DFT results

orthorhombic Al2SnS4 (Cccm, No. 66), hole carriers by r2SCAN with spin–orbit coupling -> S at carrier concentration 1e+18 cm⁻³ and T = 600 K 563 μV/K, S at carrier concentration 1e+19 cm⁻³ and T = 600 K 369 μV/K, S at carrier concentration 1e+20 cm⁻³ and T = 600 K 204 μV/K, S at carrier concentration 1e+21 cm⁻³ and T = 600 K 75 μV/K
K2Li14Zr3O14 (Immm) by r2SCAN -> phonon cut-off frequency ν_max 780 cm⁻¹, frequency of the uppermost LO branch as q → 0 760 cm⁻¹, mean vibrational frequency 391 cm⁻¹, Debye characteristic temperature from the first moment of the phonon spectrum 749 K, largest phonon band gap 0 cm⁻¹, zero-point energy 72.6 meV/atom
hexagonal Ti4SiC2Sb (P-6m2, No. 187), (11-20)-oriented surface, slab thickness = 6.2 Å by r2SCAN -> density of states within about 0.2 eV of the Fermi energy 0.559 states/eV per atom
tetragonal Mg2Ir5ZnB2 (P4/mbm, No. 127) by r2SCAN -> ρ 14.1 g/cm^3
wurtzstannite Cu2ZnSiSe4 by r2SCAN -> energy of the nonpolar reference structure relative to the polar phase 256 meV/atom
Sn (P6/mmm) by r2SCAN -> λ_dip (reflectance) 660 nm, reflectance at the dip 78 %
tetragonal Au5Sn2 (P4/mmm, No. 123) by r2SCAN -> volume per atom 20.4 Å3/atom
orthorhombic CaLaNi2Al4 (Amm2, No. 38) by r2SCAN -> elastic stiffness C11 141 GPa, elastic stiffness C12 57.0 GPa, elastic stiffness C13 45.4 GPa, elastic stiffness C22 153 GPa, elastic stiffness C23 48.5 GPa, elastic stiffness C33 86.3 GPa